Calculated properties

At the r2SCAN+U level, Cu(BF4)F in P4/n shows a mean Bader basin volume V_Bader of Cu of 8.9 Å^3, a mean Bader basin volume V_Bader of B of 1.0 Å^3 and a mean Bader basin volume V_Bader of F of 13.2 Å^3.

According to HSE06 + SOC, negative charge carriers (e⁻) in Ba3Zr2TiO9 in P-3m1 has a thermoelectric power (TEP) at 900 K with doping of 1e+18 per cubic centimetre of -743 μV/K, a thermoelectric power (TEP) at 900 K with doping of 1e+19 per cubic centimetre of -544 μV/K, a thermoelectric power (TEP) at 900 K with doping of 1e+20 per cubic centimetre of -348 μV/K and a thermoelectric power (TEP) at 900 K with doping of 1e+21 per cubic centimetre of -163 μV/K.